DFT results

Q: What does DFT (PBEsol) give for the Mg_{Al}[0] defect in rhombohedral AlAg4Mg3 [No. 166] (32 atoms per supercell, pure elements as reference)?
A: The defect formation enthalpy ΔHf is -0.1 eV.

Q: What does DFT-LDA give for the V_{Bi}[0] defect in orthorhombic Na3Sr2CaSb2Bi [No. 38] (36 atoms per supercell, pure elements as reference) (remark: doubtful: it includes the strain energy of another functional's geometry)?
A: The defect formation enthalpy ΔHf is 3.3 eV.

Task: estimate the DFT (PBEsol) result for a neutral Cd vacancy (site 1 of 2) in Cd2Zn5Te7 [R3m] (42-atom cell, from the pure elements).
Answer: defect formation enthalpy ΔHf 1.9 eV

Q: What does r2SCAN meta-GGA give for the H_{i}[0] defect in tetragonal AuNiSr2N [No. 123] (30 atoms per supercell, pure elements as reference)?
A: The defect formation enthalpy ΔHf is 0.0 eV.

Task: estimate the r2SCAN meta-GGA result for a neutral Al vacancy in kyanite (Al2SiO5) [P-1] (site 2i at 0.04 0.32 0.3, Al-rich).
Answer: defect formation enthalpy ΔHf 13.3 eV

Task: estimate the r2SCAN meta-GGA result for the V_{Al}[0] defect (6-fold site) in trigonal Al3Cu3Ir2 [No. 156] (32 atoms per supercell, pure elements as reference).
Answer: defect formation enthalpy ΔHf 2.3 eV

Q: What does PET-OMat-S (machine-learned potential) give for the Mg_{i}[0] defect in rhombohedral AlMg3Ba2 [No. 166] (24 atoms per supercell, pure elements as reference)?
A: The defect formation enthalpy ΔHf is 0.5 eV.

Q: What does r2SCAN meta-GGA give for a neutral Ru vacancy in Ru2Sn3 [P-4c2] (site 2a at 0 0 0.25, Ru-rich)?
A: The defect formation enthalpy ΔHf is 1.5 eV.